MgIn$_{2}$Te$_{2}$Se$_{2}$ in C2
functional: r²SCAN+rVV10
crystallographic density D$_{x}$: 4.98 g cm⁻³
decomposition energy ΔE$_{d}$ (compound minus competing phases): 41 meV per atom
atomisation energy per atom: 3.25 eV per atom

titanium tantalum tungsten nitride (Ti$_{2}$Ta$_{3}$W$_{2}$N$_{8}$) in P6$_{3}$/mmc
functional: r2SCAN
crystallographic density D$_{x}$: 11.59 g cm⁻³
atomisation energy per atom: 6.89 eV per atom
total density of states (TDOS) at E$_{F}$: 0.40 per eV per atom

V2GeC in P63/mmc
functional: r2SCAN
crystallographic density D$_{x}$: 6.59 g cm⁻³
decomposition energy ΔE$_{d}$ (compound minus competing phases): -20 meV per atom
atomisation energy per atom: 5.73 eV per atom
total density of states (TDOS) at E$_{F}$: 0.62 per eV per atom
experimental value: density = 6.49 g/cm³ (theoretical density from lattice parameters)

amorphous O$_{60}$La$_{20}$Al$_{20}$
functional: r²SCAN+rVV10
remark: a learned potential made the glass
mass density ρ$_{m}$: 4.98 g cm⁻³